Calculated properties

Compound	Space group	Method	Remark	Result
NaCoZrSe3	P21/m	r2SCAN	-	magnetic moment 0.00 μB/formula unit
Sb3O7F	Cmmm	r²SCAN+rVV10	-	total magnetic moment per formula unit 0.00 μ_B
RaNbO3	Pm-3m	r2SCAN	the magnetic order is undecided	magnetic moment 0.13 μB per formula unit
SrW4O12	Im-3m	r²SCAN+rVV10	-	magnetic moment 0.00 μB/formula unit